Computed values

Q: What does r2SCAN+rVV10 give for C10H10ClNO in P2_1, monoclinic?
A: The valence-band separation Ev1 − Ev2 is 0.00 eV.

Task: estimate the r2SCAN+rVV10 result for C12H8BrFO in Cc.
Answer: valence-band separation Ev1 − Ev2 0.00 eV

Task: estimate the r2SCAN result for BaFeCd2H8 in P-3m1, trigonal.
Answer: valence-band separation Ev1 − Ev2 0.00 eV

Task: estimate the r2SCAN result for MgSiAsP in I2_12_12_1, orthorhombic.
Answer: valence-band separation Ev1 − Ev2 0.18 eV